{"formula": "InMgB2C2", "sg": "Pmm2, no. 25", "xc": "PBEsol", "cell volume (6 atoms) [Å³]": 69.75}
{"formula": "InPdRhBa6", "sg": "P312, no. 149", "xc": "r²SCAN", "unit cell volume [Å³]": 435.5, "number of atoms in the cell": 9}